crystal; space group; system; functional; E_vac − EF [eV]
La2NiPd3Ga2; P3m1; (0001) surface, ending in La over Pd, Ga, Pd, La and Pd; r²SCAN; 2.87
Ni2ZnGe2; P-3m1, #164; (10-10) slab, non-spin-polarized; r²SCAN; 4.39
Y3Mg2Ir2PdZn; Amm2; (011) surface, ending in YMgPd over Zn; r²SCAN; 3.35
TbZnAl; P6_3/mmc, #194; (10-12) slab; r²SCAN; 3.49
MnIrSi; Pnma, #62; (100) slab; r²SCAN; 3.82
LiY6Ni2; Immm, #71; (101) slab; r²SCAN; 3.18
Ca2Pd3Ge; R-3m; (10-11) surface, ending in Ca over Pd2Ge; r²SCAN; 1.91
NbNi2; I4/mmm, #139; (001) slab, slab thickness = 15.6 Å; PBEsol; 5.14